Simulation summary

Q: What does hybrid DFT (HSE06) give for PdMg$_2$O$_4$ (space group Imma)?
A: The calculated band gap is 2.46 eV.

Task: estimate the hybrid DFT (HSE06) result for CoBaCsF$_6$ (space group Imma).
Answer: calculated band gap 4.03 eV